PdBi in #194 | r²SCAN | E_form: -0.30 eV/atom